OFR2 predicts that a neutral Nb interstitial (Nb_i) in TaNbO5 in P2/m, monoclinic (28-atom supercell, referenced to the pure elements) (remark: doubtful: it includes the strain energy of another functional's geometry) has a formation energy of 0.6 eV.
r2SCAN+rVV10 and r2SCAN gives BaCu2SnSe4 in Ama2 an electron Frohlich coupling of 0.392, an electron polaron binding of 7.9 meV, an electron polaron mass of 0.19 m_e and a mean longitudinal polar phonon of 20 meV.
revPBE predicts that mullite-type BiMn2O5 has a spin moment of Mn of 3.07 μB.
r2SCAN with HSE06 band edges predicts that Mg vacancy in Mg2HgCdS4 in I-42m (in the growth that favours it most) (remark: further charges may be stable) has a formation energy with Fermi level at valence band top (charge +4) of 0.30 eV, a formation energy with Fermi level at valence band top (charge +3) of 0.40 eV, a formation energy with Fermi level at valence band top (charge +2) of 0.54 eV, a formation energy with Fermi level at valence band top (charge 0) of 2.44 eV, a formation energy with Fermi level at valence band top (charge -1) of 3.44 eV and a formation energy with Fermi level at valence band top (charge -2) of 4.89 eV.
r2SCAN gives La2AuGa in P21/m, monoclinic a mean Bader charge (La) of 1.40 e, a mean Bader charge (Au) of -1.58 e and a mean Bader charge (Ga) of -1.22 e.
r2SCAN predicts that Sr4Rh9Ga5 in R-3m has a reflectance (450 nm) of 55 %, a reflectance (550 nm) of 60 %, a reflectance (633 nm) of 58 % and a reflectance (650 nm) of 58 %.
HSE06 predicts that Mg2ScZn in F-43m, cubic (remark: doubtful: it includes the strain energy of another functional's geometry) has a formation energy of -0.1 eV/atom.
Experiment gives the interface of Si with GaAs a conduction band offset of 0.19 eV (GaAs's edge is the higher, (110) face, amorphous Si on GaAs(110), photoemission). r2SCAN+rVV10 with dielectric-dependent hybrid r2SCAN band edges predicts that Fd-3m Si(110) on F-43m GaAs(110) (remark: this method missed its lab check) has a conduction offset (film less substrate) of -0.45 eV.
r2SCAN with HSE06 band edges gives a vacant La site (Va_La) in La2SnS5 in Pbam, orthorhombic (in the growth regime where the defect forms most readily) a formation energy with Fermi level at valence band top (charge +1) of 1.24 eV, a formation energy with Fermi level at valence band top (charge -1) of 1.73 eV, a formation energy with Fermi level at valence band top (charge -2) of 2.92 eV and a formation energy with Fermi level at valence band top (charge -3) of 3.20 eV.
r2SCAN gives TiPd5Au2 in I4/mmm, tetragonal a states at the Fermi level per eV per atom of its element (Ti 3d) of 1.10, a states at the Fermi level per eV per atom of its element (Pd 4d) of 0.20 and a states at the Fermi level per eV per atom of its element (Au 5d) of 0.14.
r2SCAN+U+rVV10 predicts that Np2VCl8 in C2/m, monoclinic has an energy above hull of 51 meV/atom, a density of 4.84 g/cm³ and a formation energy with spin-orbit coupling of -2.130 eV/atom.
r2SCAN+D3(BJ) gives substitutional Sb on the S site (Sb_S) (site 3 of 3) in HfS3 (hafnium trisulfide) in P21/m, monoclinic (sublattice concentration 1/24) a lattice constant a of 5.168 Å, a lattice constant b of 3.592 Å, a lattice constant c of 9.047 Å, a mean distance from the doped site to its 4 nearest neighbours of 2.870 Å and a change in volume per atom of 2.185 %.
r2SCAN gives CoPtCuGa in F-43m, cubic a states at the Fermi level per eV per atom of its element (Co 3d) of 0.42, a states at the Fermi level per eV per atom of its element (Pt 5d) of 0.20, a states at the Fermi level per eV per atom of its element (Cu 3d) of 0.15, a states at the Fermi level per eV per atom of its element (Ga 4s) of 0.042 and a states at the Fermi level per eV per atom of its element (Ga 4p) of 0.27.
PET-OMAD-S+D3(BJ) (machine-learned potential) predicts that Cd2Pb3S2Te3 in R3m, rhombohedral has a volume of 35 Å³/atom.
r2SCAN gives Pd8InP2 in C2/m, monoclinic a bulk modulus of 163 GPa.
r2SCAN+rVV10 gives Dy2CuGe4O12 in P-1 a shear modulus of 45 GPa and a Young's modulus of 118 GPa.